1. Y$_{3}$AlGeO$_{8}$ [Cm]: rVV10 calculated smallest direct gap 2.811 eV